Simulation summary

r2SCAN gives H in an interstitial position in NiP (Pbca, No. 61) a binding energy of a single interstitial H atom of -0.91 eV, a relaxation volume Ω_rel of an interstitial hydrogen atom of 7.4 Å³ and a net spin moment change of the simulation cell after inserting one hydrogen atom of 0.00 μB.